Formula	Space group	System	Functional	Remark	Result
I2O5	P21/c	-	r²SCAN shifted to the HSE06 gap	-	direct optical absorption onset E_onset at 1 μm⁻¹ 4.11 eV; calculated absorption edge offset above E_g 0.08 eV; direct optical absorption onset E_onset at 10 μm⁻¹ 4.22 eV; direct optical absorption coefficient α at λ = 589 nm 0.00 per μm; limiting efficiency of a 0.5-micrometre-thick solar cell based on the direct absorption spectrum 0.0 %
orthorhombic Zr₃TaN₂ (zirconium tantalum nitride)	Cmcm	-	r2SCAN	-	avg. Bader vol. (Zr) 15.6 Å³; avg. Bader vol. (Ta) 22.3 Å³; avg. Bader vol. (N) 11.5 Å³
(1 1 0) tetragonal GaGe₂Sb surface	I4̄2d	thickness t = 10.4 Å	PBEsol	-	vacuum work function 4.42 eV
tetragonal Ti₄Ga₅Sn intermetallic	P4/m	-	r2SCAN	-	modulus of elasticity in shear 72.5 GPa; Young's modulus E 180 GPa; Poisson ratio 0.24; density ρ 6.74 g/cm³; incompressibility K 114 GPa; universal elastic anisotropy index 0.25
PtGe2Te2S2	C2/m	-	HSE06	-	calculated band gap of the monolayer 1.51 eV
amorphous Al70Zr12Ba11Si7 oxide	-	-	r²SCAN+rVV10	a learned potential made the glass; this method failed its lab check; its conductivities tend to be low	thermal conductivity at 100 K from Allen-Feldman theory 0.418 W/m-K; thermal conductivity at 150 K from Allen-Feldman theory 0.623 W/m-K; thermal conductivity at 200 K from Allen-Feldman theory 0.776 W/m-K; thermal conductivity at 250 K from Allen-Feldman theory 0.888 W/m-K; thermal conductivity at 400 K from Allen-Feldman theory 1.08 W/m-K; thermal conductivity at 500 K from Allen-Feldman theory 1.14 W/m-K
Ba0.743Ca0.257F2	Fm-3m	random alloy	HSE06	-	bandgap calculated with spin–orbit coupling (SOC) 8.38 eV
orthorhombic Rb₄(O₂)₃ (rubidium sesquioxide)	Fdd2	-	r2SCAN	-	D(E_F) 0.41 per eV per atom
monoclinic Zr₂Ni₂P₃ (zirconium nickel phosphide)	C2/m	-	r2SCAN	-	real part of the dielectric constant at a wavelength of 633 nm 3.3; dielectric loss factor ε″ at 633 nm wavelength 17
tetragonal GdRu₄Sn₆ intermetallic	I4̄2m	-	r2SCAN	-	stiffness coefficient c11 216 GPa; stiffness coefficient c12 79.3 GPa; stiffness coefficient c13 88.4 GPa; stiffness coefficient c33 226 GPa; stiffness coefficient c44 65.2 GPa; stiffness coefficient c66 51.6 GPa
orthorhombic KSnH (potassium tin hydride)	Ama2	(001) biaxial strain, ε = -3%	PET-OMAD-S (machine-learned potential)	-	cell volume per atom 25.8 Å³/atom
monoclinic Mg₂Ga intermetallic	C2/m	-	r2SCAN	-	average DOS within approximately ±0.2 eV of the Fermi level 0.321 states/eV per atom; structural energy difference relative to the P6̄2c form 84.13 meV per atom